Calculated properties

## Ti₂TlN [R3m]
MACE-MPA-0 (machine-learned potential) results
enthalpy of formation: -0.96 eV atom⁻¹

## alpha-cerium sesquisulfide [Pnma]
r²SCAN results
ρλ product along the least favorable axis: 523 ×10⁻¹⁶ Ω m²
degree of transport spin polarisation: 54 %